Simulation summary

- ZrMgBa₂Se₅ (Cmc2₁): r²SCAN+rVV10 average Bader charge of Ba 1.45 e, average Bader charge of Mg 1.64 e, average Bader charge of Zr 2.07 e, average Bader charge of Se -1.32 e
- In₂Pd₅Mg (I4/mmm): DFT (r2SCAN) average Bader charge of Mg 1.59 e, average Bader charge of Pd -0.58 e, average Bader charge of In 0.66 e
- cesium perrhenate (Pnma): DFT (r2SCAN) average Bader charge of Cs 0.93 e, average Bader charge of Re 2.91 e, average Bader charge of O -0.96 e
- Zn₂CuZr₂ (C2/m): DFT (r2SCAN) average Bader charge of Zr 1.30 e, average Bader charge of Cu -0.80 e, average Bader charge of Zn -0.90 e
- Rb2AcScS4 (P2/m): r²SCAN+rVV10 average Bader charge of Rb 0.80 e, average Bader charge of Sc 1.91 e, average Bader charge of Ac 2.04 e, average Bader charge of S -1.38 e
- SnPd₈Te₂ (C2/m): DFT (r2SCAN) average Bader charge of Pd -0.18 e, average Bader charge of Sn 0.86 e, average Bader charge of Te 0.27 e
- Zn₄Au₉ (I4/m): DFT (r2SCAN) average Bader charge of Au -0.30 e, average Bader charge of Zn 0.68 e
- Ga₃Pd₄MgLa₂ (P4̄m2): DFT (r2SCAN) average Bader charge of La 1.57 e, average Bader charge of Mg 1.48 e, average Bader charge of Pd -1.18 e, average Bader charge of Ga 0.02 e
- skutterudite Pt₄NdGe₁₂: DFT (r2SCAN) average Bader charge of Nd 1.67 e, average Bader charge of Pt -1.01 e, average Bader charge of Ge 0.20 e
- GaZn₂Zr₂ (P4/mbm): DFT (r2SCAN) average Bader charge of Zr 1.32 e, average Bader charge of Zn -0.97 e, average Bader charge of Ga -0.70 e
- C₁₁H₉BrN₂O₂ (P1̄): r²SCAN+rVV10 average Bader charge of C 0.32 e, average Bader charge of H 0.19 e, average Bader charge of O -1.22 e, average Bader charge of N -1.33 e, average Bader charge of Br -0.11 e
- Y2Bi2O7 (Fd-3m): DFT (r2SCAN) average Bader charge of Y 2.29 e, average Bader charge of Bi 2.20 e, average Bader charge of O -1.28 e
- Zn₅AgCu (P4/mmm): DFT (r2SCAN) average Bader charge of Cu -0.35 e, average Bader charge of Ag -0.30 e, average Bader charge of Zn 0.13 e
- Ca₃IrC₃N₃ (P6₃/m): DFT (r2SCAN) average Bader charge of Ca 1.54 e, average Bader charge of Ir -0.36 e, average Bader charge of C 0.23 e, average Bader charge of N -1.65 e
- CuBaBr₃ (P2₁/c): r²SCAN+rVV10 average Bader charge of Ba 1.57 e, average Bader charge of Cu 0.45 e, average Bader charge of Br -0.67 e
- Sm3GaC (Pm-3m): DFT (r2SCAN) average Bader charge of Sm 1.39 e, average Bader charge of Ga -2.07 e, average Bader charge of C -2.09 e